## Ni2RuZnGa2 (Cmmm)
r²SCAN results
unit-cell volume (12 atoms): 149.4 Å³

## Ag₃Co₂ (R3̄m)
PBEsol results
unit-cell volume (hexagonal axes): 215.1 Å³
number of atoms in the cell: 15
volume per atom: 14.34 Å³